DFT results

With r2SCAN+rVV10, we obtain for monoclinic BiIO<sub>3</sub>Te (110) (P2<sub>1</sub>/c) (O termination above O (out of TeO<sub>2</sub>), Te, TeO (out of TeO<sub>2</sub>) and O, from the bulk band edges) a VBM depth below vacuum of 6.00 eV.
With r2SCAN, we obtain for monoclinic FNbO<sub>3</sub>Zn (100) (C2/m) (O termination above Zn, from the bulk band edges) a VBM depth below vacuum of 7.44 eV.